Calculated properties

r²SCAN+rVV10 gives AuPdGd2Se5 in #115 a unit cell volume (72 atoms) of 1746 Å³ and a volume per atom of 24.25 Å³. GGA-PBEsol gives RuIn2 in P4/mmm a unit cell volume (3 atoms) of 62.11 Å³ and a volume per atom of 20.70 Å³. r²SCAN+rVV10 gives AsF3 in #33 a unit cell volume (Z = 4) of 240.2 Å³. r²SCAN gives CaPd5B2 in Immm a unit cell volume of 230.4 Å³ and a number of formula units Z of 2.